Crystal; Method; Cell volume V (4 atoms) [Å³]
wurtzite BeSe; vdW-DF3-opt2; 68.59